First-principles data

With DFT-r2SCAN, we obtain for Au1 Ti1 Zn2 [F-43m] a mean Bader basin volume (Ti) of 10.5 Å³, a mean Bader basin volume (Au) of 22.7 Å³ and a mean Bader basin volume (Zn) of 14.1 Å³.

With DFT-r2SCAN, we obtain for Au3 La1 Sr1 [Cmcm] a unscreened plasma energy of free electrons of 3.55 eV, a least unscreened plasma energy over polarisations of 2.33 eV, a lowest plasmon of 11.45 eV, a plasmonic quality −ε1/ε2 at 633 nm of 0.47, a sunlight absorbed by an opaque piece of 43 % and a daylight through a 10 nm film of 40 %.

With DFT-HSE06, we obtain for TaC10N2H10Cl4 [C2/m] a sizes of the largest moments within atomic spheres (Ta) of 0.41 μB.

Calculations on Au1 Ba2 Se5 Te1 [Cmc21] with r2SCAN+rVV10 yield a states at the Fermi level of 0.20 per eV per atom.

Calculations on Fe3Co2 [I4/mmm] with r2SCAN + spin-orbit coupling yield an orbital moments (spins along c, Co) of 0.060 μB and an orbital moments (spins along a, Co) of 0.062 μB.

With r2SCAN + spin-orbit coupling, we obtain for β-BaCu2S2 (remark: The undoped crystal's own electrons and holes change the coefficient by 10 μV/K or more up to 10¹⁸ per cm³ at 600 K and up to 10¹⁹ at 900 K, and the second set's often at heavier doping and lower temperature too. Those values, of which some even have their sign reversed, hang on the gap, and on giving electrons and holes the same relaxation time. r2SCAN usually makes a gap too narrow. HSE06 gives these bands a gap of 1.45 eV) a undoped Seebeck coefficient with scattering by density of states (600 K) of -607 μV/K and a undoped Seebeck coefficient with scattering by density of states (900 K) of -411 μV/K.

With DFT-HSE06, we obtain for interfacial P_Si in the C49-TiSi2(131)/Si(111) contact (1.3×10¹⁴ per cm²) (remark: an idealized interface; the same calculation in r2SCAN failed its lab check) an electron barrier of 0.67 eV and a hole barrier of 0.48 eV.

Calculations on N-terminated diamond(100) covered by ScSi with DFT-r2SCAN yield an interface energy of 0.88 J/m².

Calculations on Cd3 Hg2 Se1 Te4 [R3m] (-0.8% biaxial strain in the (10-10) plane) with DFT-PBEsol yield a lowest optical phonon at the zone centre (negative if imaginary) of 16.18 cm⁻¹.

Calculations on W3Mo [Cm] with DFT-r2SCAN yield a plasma frequency of 6.79 eV, a rms Fermi velocity of 8.31 ×10⁵ m/s, a resistivity times mean free path of 9.96 ×10⁻¹⁶ Ω m², a lowest plasma frequency of 6.77 eV, a highest plasma frequency of 6.82 eV and a resistivity times mean free path along best axis of 9.91 ×10⁻¹⁶ Ω m².

Calculations on Co1 Ga8 Rh2 [C2/m] with DFT-r2SCAN yield an energy of formation of -0.31 eV per atom.

Calculations on MgAg2Al2 [C2/m] (+1.2% biaxial strain in the (001) plane) with PET-MAD-S 1.6 (machine-learned potential) yield a lowest optical phonon at the zone centre (negative if imaginary) of 72.86 cm⁻¹.

With DFT-r2SCAN, we obtain for Ba1 O4 Sr3 [Pm-3m] a highest polar longitudinal frequency of 461 cm-1.

Calculations on Mn1 O4 Sr2 [I4/mmm] with r2SCAN+U yield an energy above hull of 0.0 meV/atom and a density of 5.45 g/cm³.

With HSE06 + spin-orbit coupling, we obtain for Ag2 Hg1 Se1 Si1 Te3 [Cm] a undoped conductivity over relaxation time (best conducting, 600 K) of 0.0015 ×10¹⁸ per Ω m s, a undoped conductivity over relaxation time (best conducting, 900 K) of 0.048 ×10¹⁸ per Ω m s, a undoped conductivity over relaxation time (second, 600 K) of 0.00073 ×10¹⁸ per Ω m s, a undoped conductivity over relaxation time (second, 900 K) of 0.022 ×10¹⁸ per Ω m s, a undoped conductivity over relaxation time (third, 600 K) of 0.00054 ×10¹⁸ per Ω m s and a undoped conductivity over relaxation time (third, 900 K) of 0.018 ×10¹⁸ per Ω m s.

Calculations on a-As44Sb17Si9Se30 with r2SCAN+rVV10 (remark: a learned potential made the glass; this method failed its lab check; its conductivities tend to be low) yield a Allen-Feldman thermal conductivity (100 K) of 0.135 W/(m K), a Allen-Feldman thermal conductivity (150 K) of 0.143 W/(m K), a Allen-Feldman thermal conductivity (200 K) of 0.146 W/(m K), a Allen-Feldman thermal conductivity (250 K) of 0.147 W/(m K), a Allen-Feldman thermal conductivity (400 K) of 0.149 W/(m K) and a Allen-Feldman thermal conductivity (500 K) of 0.150 W/(m K).